Calculated properties

Task: estimate the HSE06+BSE result for Mg6TiO8 (space group Fm-3m) (under uniaxial strain of +2% in the [001] direction).
Answer: binding energy of the lowest direct exciton 1.883 eV, energy of the lowest bright exciton 3.818 eV and refractive index at 589 nm with excitons 1.901

Q: What does DFT (r2SCAN) give for the V_{Al}–Ca_{Al} pair in α-alumina (remark: Ca_Al–v_Al(+1) can rearrange into a lower defect; a lower state of Ca_Al–v_Al(+1) may be missing; Ca_Al–v_Al can rearrange into a lower defect; the host may rearrange around v_Al(+1); v_Al can rearrange into a lower defect)?
A: The binding energy (positive if they attract) (Ca_Al(0) + v_Al(+1) → Ca_Al–v_Al(+1)) is 1.44 eV.

Q: What does DFT (r2SCAN) give for Y2ScInO (space group P4/mmm)?
A: The elastic constant (C11) is 162 GPa, the elastic constant (C12) is 32.1 GPa, the elastic constant (C13) is 67.4 GPa, the elastic constant (C33) is 165 GPa, the elastic constant (C44) is 62.9 GPa and the elastic constant (C66) is 41.6 GPa.

Q: What does r2SCAN + spin-orbit coupling give for epsilon-indium monoselenide (space group P-6m2) (remark: The undoped crystal's own electrons and holes change the coefficient by 10 μV/K or more up to 10¹⁸ per cm³ at 900 K, and the second set's often at heavier doping and lower temperature too. Those values hang on the gap, and on giving electrons and holes the same relaxation time. r2SCAN usually makes a gap too narrow. HSE06 gives these bands a gap of 1.13 eV)?
A: The undoped Seebeck coefficient with scattering by density of states (600 K) is -671 μV/K and the undoped Seebeck coefficient with scattering by density of states (900 K) is -457 μV/K.